DFT results

ZrCo2Ga3 (P6/mmm) / r²SCAN / real part of the dielectric function at 633 nm 1.2 / imaginary permittivity ε″ at 633 nm 18
Ga4SiGeSe2 (I-4) / GAM / directional harmonic mean hole mass ⟨1/mh*⟩⁻¹ 0.158 m_0
Pd5AuSb (P4/mmm) / r²SCAN / K0 155 GPa
V3Ga2N2 (P-6m2) / r²SCAN / density ρ 6.63 g/cm3 / ΔE vs. competing phases 99 meV per atom / cohesive energy Ec 5.00 eV atom⁻¹ / total DOS at the Fermi energy 0.59 per eV per atom